DFT results

When Sn₃GaAu₄Ba₂ in #115 is calculated with r²SCAN, the volume of the unit cell is 255.5 Å³ and the number of atoms in the cell is 10.